Computed values

With HSE06, we obtain for a (001)-oriented surface of monoclinic thallium(III) selenide (C2/c) (terminated by a half layer of Se, with Se and Tl beneath, from the bulk band edges) a surface electron affinity of 3.8 eV.
Calculations on a (100)-oriented surface of ramsdellite titanium dioxide (O-terminated, with Ti beneath, from the bulk band edges) with r²SCAN yield a surface electron affinity of 5.2 eV. In experiments on TiO2 (rutile, P42/mnm), the surface electron affinity is 3.9 eV (approximate).
Calculations on a (100)-oriented surface of orthorhombic vanadium pentafluoride (Pnma) (terminated by 2 F (out of VF₂), with a half layer of F, a half layer of F, V, V (out of VF₂), F, 3 F, 3 F, F, VF₂, V and 4 F beneath, from the bulk band edges) with r2SCAN+rVV10 yield a surface electron affinity of 7.2 eV.
With r²SCAN, we obtain for a (100)-oriented surface of cubic ZnBe₃Te₄ (P4̄3m) (terminated by a half layer of Be, with 2 Te beneath, from the bulk band edges) a surface electron affinity of 2.9 eV.
Calculations on a (011)-oriented surface of orthorhombic Ba₃Al₂N₄ (Pnna) (terminated by a half layer of N, with a half layer of Al, a half layer of N and Ba beneath, from the bulk band edges) with r²SCAN yield a surface electron affinity of 0.3 eV.
With HSE06, we obtain for a (112̄0)-oriented surface of rhombohedral ordered CdTe₀.₅Se₀.₅ (R3m) (Cd₂TeSe-terminated, with Cd₂TeSe beneath, from the bulk band edges) a surface electron affinity of 4.7 eV.
Calculations on the (100) surface of TaNb2O6 (P42/mnm) (9.8 Å film) with r²SCAN yield a surface electron affinity of 4.6 eV.
With r2SCAN+rVV10, we obtain for a (001)-oriented surface of monoclinic TeSe₂ (C2/m) (terminated by a half layer of Te, with Se beneath, from the bulk band edges) a surface electron affinity of 3.8 eV.
Calculations on the (01-12) surface of ilmenite-type MgSnO3 (R-3) (ending in 2 O over MgSn, from the bulk band edges) with HSE06 yield a surface electron affinity of 3.1 eV.
With r²SCAN, we obtain for a (201̄)-oriented surface of monoclinic Bi₂O₂(SO₄) (C2/c) (O-terminated, with 2 O beneath, from the bulk band edges) a surface electron affinity of 3.4 eV.
With SCAN+rVV10, we obtain for S replacing O (site 2 of 2) in a sheet of scandium oxyiodide (substitution level 1/8) (remark: doubtful) an electron affinity of 3.9 eV.
Calculations on a (100)-oriented surface of sulvanite-type copper vanadium selenide (terminated by a half layer of Cu, with 2 Se beneath, from the bulk band edges) with r²SCAN yield a surface electron affinity of 3.5 eV.